DFT results

According to PET-OMAD-S (machine-learned potential), monoclinic tungsten diphosphide has a cell volume V (Z = 4) of 173.7 Å³ and a volume per atom of 14.48 Å³.
At the r2SCAN+U level, tetragonal V$_2$(PO$_4$)$_2$F$_3$ (No. 107) shows a unit-cell volume (Z = 2) of 428.4 Å³.
According to MACE-MPA-0 (machine-learned potential), tetragonal Pb$_2$SnTiO$_6$ (lead tin titanium oxide) (No. 99) has a volume of the unit cell (Z = 1) of 138.2 Å³.
According to optPBE-vdW, orthorhombic Sc$_2$PSe (No. 59) has a volume of the unit cell (8 atoms) of 159.4 Å³.
According to r2SCAN+rVV10, orthorhombic CaGe (calcium germanide) (No. 63) has a conventional cell volume of 194.6 Å³ and a number of atoms in the cell of 8.
At the PET-OMat-S+D3(BJ) (machine-learned potential) level, rhombohedral molybdenum disulfide shows a cell volume (hexagonal axes, Z = 3) of 157.1 Å³.
According to DFT (LDA), cubic Y-Pt-Cu compound YPtCu$_4$ (No. 216) has a cell volume of 326.5 Å³ and a number of formula units Z of 4.
According to DFT-PBEsol, monoclinic Mn-Fe-Ni compound Mn$_4$FeNi$_5$ (No. 10) has a conventional cell volume of 105.0 Å³ and a number of atoms in the cell of 10.
According to HISS+SOC, tetragonal LaAu$_2$Si$_2$ (lanthanum gold silicide) (No. 139) has a volume of the unit cell of 192.2 Å³ and a number of atoms in the cell of 10.
According to DFT-r2SCAN, tetragonal rhodium aluminide (No. 123) has a cell volume (Z = 1) of 26.40 Å³.
At the HISS level, rhombohedral BaNi$_2$Si (barium nickel silicide) (No. 160) shows a unit cell volume (hexagonal axes) of 240.2 Å³ and a number of formula units Z of 3.
According to r2SCAN+D3, tetragonal InAlP$_2$ (indium aluminum phosphide) (No. 122) has a volume of the conventional unit cell of 362.1 Å³ and a number of formula units Z of 4.
At the DFT-r2SCAN level, Al2PSbO8 (Cmmm) shows a unit cell volume of 217.7 Å³ and a number of formula units Z of 2.
At the DFT-r2SCAN level, hexagonal ZrSb (zirconium antimonide) (No. 194) shows a cell volume V (Z = 2) of 102.2 Å³ and a volume per atom of 25.56 Å³.
According to PBEsol+SOC, orthorhombic hafnium oxide (No. 31) has a unit-cell volume (6 atoms) of 65.47 Å³.
According to PET-MAD-S 1.6 (machine-learned potential), tetragonal Au-Pd compound AuPd (No. 141) has a volume of the conventional unit cell of 130.4 Å³ and a number of atoms in the cell of 8.
According to rVV10, 1T-silicon ditelluride has a conventional cell volume of 85.97 Å³ and a number of atoms in the cell of 3.
According to DFT-r2SCAN, tetragonal Fe-Pt-Au compound Fe$_2$PtAu (No. 123) has a volume of the unit cell (4 atoms) of 57.80 Å³.
According to DFT-PBE, tetragonal AlBN$_2$ (No. 115) has a cell volume V (Z = 1) of 32.81 Å³.
At the r2SCAN-L level, fluorite-type PtSn$_2$ (No. 225) shows a cell volume V (Z = 4) of 279.3 Å³ and a volume per atom of 23.27 Å³.
At the PET-MAD-S 1.6 (machine-learned potential) level, tetragonal W-Mo compound WMo$_3$ (No. 129) shows a unit cell volume (8 atoms) of 126.9 Å³ and a volume per atom of 15.86 Å³.
At the SevenNet-l3i5 (machine-learned potential) level, tetragonal Cs$_2$KOI (No. 123) shows a unit cell volume of 194.5 Å³ and a number of formula units Z of 1.
According to BEEF-vdW, cubic CaY$_2$O$_4$ (calcium yttrium oxide) (No. 227) has a unit cell volume of 908.9 Å³, a number of atoms in the cell of 56 and a volume per atom of 16.23 Å³.
At the vdW-DF3-opt2 level, YIrGa5 (P4/mmm) shows a unit-cell volume of 127.3 Å³, a number of atoms in the cell of 7 and a volume per atom of 18.18 Å³.
At the r2SCAN+rVV10 level, CH3NH3InGe2Cl6 (P1) shows a unit-cell volume of 320.6 Å³, a number of atoms in the cell of 17 and a volume per atom of 18.86 Å³.
At the DFT-r2SCAN level, beta-Zr$_2$N$_2$S shows a cell volume (10 atoms) of 145.8 Å³.
At the DFT-r2SCAN level, orthorhombic Pb$_2$MgSnS$_4$ (lead magnesium tin sulfide) (No. 25) shows a unit-cell volume (8 atoms) of 191.6 Å³.
At the LAK level, cubic platinum (No. 225) shows a volume of the conventional unit cell (4 atoms) of 64.28 Å³.
At the DFT-r2SCAN level, rhombohedral PbY$_3$O$_6$ (lead yttrium oxide) (No. 148) shows a cell volume V (hexagonal axes) of 924.6 Å³ and a number of atoms in the cell of 60.
At the r2SCAN+U level, rhombohedral ScVO$_3$ (scandium vanadium oxide) (No. 148) shows a volume of the conventional unit cell (hexagonal axes) of 328.2 Å³ and a number of formula units Z of 6.
According to LAK, beta′-CdAg has a unit cell volume of 41.71 Å³ and a number of atoms in the cell of 2.
According to r2SCAN+D3(BJ)+SOC, orthorhombic Ba$_3$SSe$_2$ (No. 71) has a unit-cell volume (Z = 2) of 419.3 Å³.